[r2SCAN+rVV10 with HSE06 band edges] cubic GeTe(100) grown on rhombohedral CuGaO₂(011̄2): valence offset (film less substrate) = 1.27 eV, conduction offset (film less substrate) = -0.890 eV
[r2SCAN+rVV10] zinc-blende BeTe(110) grown on tetragonal ZnSnP₂(110) (remark: not checked against measurements): valence offset (film less substrate) = 0.14 eV, conduction offset (film less substrate) = 0.88 eV